Q: What does r2SCAN+rVV10 give for the Fm-3m Al(100)/Amm2 KNbO3(100) interface, lattice match 2?
A: The shortest interfacial contact distance is 1.78 Å and the interface dipole is 2.21 eV.